We ran r2SCAN on Y3Pd2Al4 (space group C2/m) and found that its unscreened plasma energy of free electrons is 2.86 eV, its least unscreened plasma energy over polarisations is 2.24 eV, its lowest plasmon is 13.39 eV, its plasmonic quality −ε1/ε2 at 633 nm is 0.46, its sunlight absorbed by an opaque piece is 40 % and its daylight through a 10 nm film is 34 %.
We ran r2SCAN on In2Pd3Se2 (space group #166) and found that its mean interband ε2 from 800 to 2500 nm is 28.
When Ag8Pd4Ca (space group #139) is calculated with r2SCAN, the absorption of a small sphere in water (400 to 700 nm) is 26 μm²/μm³ and the absorption of a small sphere in water (700 to 1350 nm) is 5.6 μm²/μm³.
When p-type transport in Cd5TeS4 (space group #160) is calculated with r2SCAN + SOC (remark: The undoped crystal's own electrons and holes change the coefficient by 10 μV/K or more up to 10¹⁹ per cm³ at 300 K, up to 10¹⁹ at 600 K and up to 10²⁰ at 900 K, and the second set's often at heavier doping and lower temperature too. Those values, of which some even have their sign reversed, hang on the gap, and on giving electrons and holes the same relaxation time. r2SCAN can close a real gap. HSE06 gives these bands a gap of 0.31 eV), the Seebeck coefficient at 300 K (doping 1e+19 per cm³) is 124 μV/K and the Seebeck coefficient at 300 K (doping 1e+20 per cm³) is 40 μV/K.
We ran HSE06 + SOC on p-type transport in GaInS2 (space group #140) and found that its Seebeck coefficient at 900 K (doping 1e+18 per cm³) is -12 μV/K, its Seebeck coefficient at 900 K (doping 1e+19 per cm³) is 12 μV/K, its Seebeck coefficient at 900 K (doping 1e+20 per cm³) is 166 μV/K and its Seebeck coefficient at 900 K (doping 1e+21 per cm³) is 108 μV/K.
When Cmcm SrSn(010) on Cmcm NiB(010), fit 2 is calculated with r2SCAN+rVV10, the work of separation is 1.33 J/m², the shortest distance across is 2.51 Å and the contact potential is -3.13 eV.
When CrRb3O4 (space group #121) (keeping the K3CrO4 lattice) is calculated with LDA+U, the theoretical band gap is 1.74 eV.
When the (010) surface of Sc3AsSe2 (space group C2/m) (5.7 Å film) is calculated with PET-MAD-S 1.6 (machine-learned potential), the surface energy is 1.34 J/m2.
When Ta2HfN (space group #129) is calculated with r2SCAN, the interband ε2 (0.5 eV) is 59, the interband ε2 (0.75 eV) is 47, the interband ε2 (1 eV) is 39, the interband ε2 (1.25 eV) is 45, the interband ε2 (1.5 eV) is 31 and the interband ε2 (2 eV) is 13.
We ran PBEsol on HSE06 bands + SOC on ZnSiN2 (space group #160) (pressure: 20 GPa) and found that its electron mobility at 300 K (mean over directions) is 301.7 cm²/(V s), its electron mobility at 300 K (in the basal plane) is 336.0 cm²/(V s) and its electron mobility at 300 K (along c) is 233.3 cm²/(V s).
When TbCl2F (space group #15) is calculated with r2SCAN shifted to the HSE06 gap, the refractive index at 589 nm (along b) is 1.80, the refractive index at 589 nm (at 9° from c) is 1.82 and the refractive index at 589 nm (nearly perpendicular to the bc plane) is 1.87.
We ran r2SCAN+rVV10 shifted to the HSE06 gap on LuPoBr (space group Pmmn) and found that its theoretical onset above band gap is 1.13 eV, its onset of direct absorption at 10 per μm is 2.72 eV, its direct absorption at 589 nm is 0.041 per μm and its efficiency of an ideal solar cell 0.5 μm thick by direct absorption is 6.4 %.
When Zn3RhHf (space group #11) is calculated with r2SCAN, the energy of formation is -0.41 eV/atom.
We ran r2SCAN on BaCa2Ag3 (space group P4/mmm) and found that its absorption of a small sphere in water (400 to 700 nm) is 28 μm²/μm³ and its absorption of a small sphere in water (700 to 1350 nm) is 11 μm²/μm³.
We ran r2SCAN+rVV10 on the (10-1) surface plane of V2P4S13 (space group #2) and found that its surface ionization energy is 5.77 eV.
We ran HSE06 on Sc2GeTe (space group #194) and found that its theoretical band gap with spin-orbit coupling is 0.00 eV.
When HgZn2S3 (space group Fdd2) is calculated with r2SCAN, the bulk over shear modulus is 2.62, the longitudinal sound speed is 4.41 km/s, the transverse sound speed is 2.22 km/s, the mean sound speed is 2.48 km/s, the Debye temperature is 266 K and the minimum lattice thermal conductivity is 0.64 W/(m K).
We ran r2SCAN on GaBSi4P2 (space group I-4) and found that its theoretical band gap is 0.50 eV.
We ran r2SCAN on Ti9B2N8 (space group #166) and found that its volume is 9.3 Å³/atom.
We ran BLYP on Co7Ti (space group #225) (keeping the TiRh7 lattice) (remark: doubtful) and found that its net moment is 1.28 μB/atom.
We ran r2SCAN+rVV10 on AuPt2 (space group #139) and found that its density of states within about 0.2 eV of the Fermi level is 1.196 states/eV per atom and its mean Fermi velocity is 3.738 10⁵ m/s.
We ran HSE06 on Mg3TeO6 (space group #146) and found that its electronic permittivity is 3.15, its refractive index is 1.78, its birefringence is 0.010, its reflectance below the gap is 0.078 and its electronic polarisability is 10.6 Å³ per formula unit.
When free carriers (electrons) in PdSeO3 (space group #11) is calculated with HSE06 + SOC, the Seebeck coefficient at 600 K (doping 1e+18 per cm³) is -699 μV/K, the Seebeck coefficient at 600 K (doping 1e+19 per cm³) is -501 μV/K, the Seebeck coefficient at 600 K (doping 1e+20 per cm³) is -309 μV/K and the Seebeck coefficient at 600 K (doping 1e+21 per cm³) is -151 μV/K.
When beryllium at an interstitial site in orthorhombic Zr3N4 is calculated with a hydrogen-like model (on r2SCAN's band mass) (remark: a hydrogen-like estimate), the defect's deepest level, from the nearer band edge is 0.03 eV.
We ran r2SCAN on the (100) surface plane of Hf3O3N2 (space group #63) and found that its surface energy is 1.34 J/m2.
We ran r2SCAN+rVV10 with HSE06 band edges on Tm(0001) on SrSi6N8(010) (remark: this method failed a lab check: a barrier's change between two metals on one substrate; 4f levels left out) and found that its electron barrier is 2.01 eV and its hole barrier is 2.44 eV.
We ran PBEsol on PbPdHf (space group #216) and found that its volume is 21.5 Å³/atom.
We ran r2SCAN+U on MnCa2SbO6 (space group #11) (at T = 600 K) and found that its cubic forces at classical thermal displacements percent of harmonic is 21, its four phonon percent of heat carrying phonons scattering is 22 and its tunnelling percent of conductivity is 32.
We ran r2SCAN on a chemically disordered alloy of (Nb0.25Ti0.75)2AlC (space group #194) and found that its energy of formation is -0.75 eV/atom.
When CaSr6Ba (space group #200) is calculated with r2SCAN, the bulk modulus is 11 GPa.
When P63/mmc BN(0001) on I-42d CuGaSe2(101), fit 2 is calculated with r2SCAN+rVV10 with HSE06 band edges, the valence offset (film less substrate) is -1.20 eV and the conduction offset (film less substrate) is 2.96 eV.
We ran r2SCAN+rVV10 on Co4BC (space group #43) (remark: doubtful: the cell's symmetry or starting geometry may have kept it from a lower structure) and found that its energy of formation is 0.18 eV/atom.